Task: estimate the DFT (PBEsol) result for RuNbO4 (space group Cmmm, #65).
Answer: volume of the unit cell 132.4 Å³, number of atoms in the cell 12 and volume per atom 11.03 Å³

Task: estimate the DFT (r2SCAN) result for NiSb2O6 (space group P42/mnm).
Answer: volume of the unit cell 200.5 Å³, number of formula units Z 2 and volume per atom 11.14 Å³

Q: What does DFT (r2SCAN) give for BaIn2F8 (space group C2/m, #12)?
A: The volume of the unit cell is 284.0 Å³, the number of formula units Z is 2 and the volume per atom is 12.91 Å³.

Task: estimate the hybrid DFT (HSE06) result for MgZn3O4 (space group Pmn21).
Answer: volume of the unit cell 190.6 Å³ and number of atoms in the cell 16

Task: estimate the MACE-MPA-0 (machine-learned potential) result for TiCu4ZnAl2 (space group P4/mmm, #123).
Answer: volume of the unit cell (8 atoms) 108.3 Å³

Task: estimate the DFT (r2SCAN) result for EuF3 (space group Pnma, #62).
Answer: volume of the unit cell (Z = 4) 207.5 Å³

Q: What does DFT (PBE) give for BaZrNi10 (space group P6/mmm)?
A: The volume of the unit cell (12 atoms) is 167.0 Å³.

Task: estimate the r2SCAN+rVV10 result for KLaHg2Se4 (space group P-3m1, #164).
Answer: volume of the unit cell (8 atoms) 243.5 Å³ and volume per atom 30.44 Å³

Q: What does DFT (r2SCAN) give for Hf4MoIr3 (space group I4/mmm)?
A: The volume of the unit cell (Z = 2) is 277.4 Å³ and the volume per atom is 17.34 Å³.

Task: estimate the r2SCAN+U result for Ba2CeReO6 (space group C2/m, #12).
Answer: volume of the unit cell (Z = 2) 306.2 Å³ and volume per atom 15.31 Å³

Q: What does DFT (r2SCAN) give for BaPtO2 (space group Cmcm, #63)?
A: The volume of the unit cell (16 atoms) is 310.1 Å³.

Q: What does DFT (r2SCAN) give for Ge3SiO8 (space group P2/m, #10)?
A: The volume of the unit cell is 107.4 Å³ and the number of atoms in the cell is 12.

Q: What does DFT (LDA) give for Pt5Rh3 (space group I4/mmm, #139)?
A: The volume of the unit cell (16 atoms) is 227.7 Å³.

Task: estimate the GFN1-xTB (tight binding) result for NbSSe (space group P-6m2, #187).
Answer: volume of the unit cell (6 atoms) 99.54 Å³ and volume per atom 16.59 Å³

Task: estimate the r2SCAN+rVV10 result for tetragonal Na3PS4.
Answer: volume of the unit cell (16 atoms) 332.8 Å³

Q: What does DFT (r2SCAN) give for Ru2GaAl (space group P4/mmm, #123)?
A: The volume of the unit cell is 53.47 Å³ and the number of formula units Z is 1.

Task: estimate the DFT (LDA) result for tetragonal WSi2 (space group I4/mmm, #139).
Answer: volume of the unit cell 79.42 Å³ and number of formula units Z 2

Task: estimate the r2SCAN+D4 result for GaB2F7 (space group P1, #1).
Answer: volume of the unit cell 135.2 Å³ and number of formula units Z 1

Q: What does DFT (r2SCAN) give for RbBe4As3 (space group P4/mmm)?
A: The volume of the unit cell (8 atoms) is 144.7 Å³.

Task: estimate the PET-OMat-S (machine-learned potential) result for CsKBr2 (space group P-3m1).
Answer: volume of the unit cell (4 atoms) 175.2 Å³

Task: estimate the DFT (r2SCAN) result for BaNiN (space group Pnma, #62).
Answer: volume of the unit cell 714.6 Å³ and number of atoms in the cell 36

Q: What does DFT (PBE) give for WHfCSi (space group R3m, #160)?
A: The volume of the unit cell (hexagonal axes, Z = 3) is 172.5 Å³ and the volume per atom is 14.38 Å³.

Task: estimate the DFT (LDA) result for TlHgCl3 (space group Pnma, #62).
Answer: volume of the unit cell (20 atoms) 492.8 Å³

Q: What does vdW-DF3-opt2 give for CaNiGeSi2 (space group I4mm)?
A: The volume of the unit cell is 166.7 Å³ and the number of atoms in the cell is 10.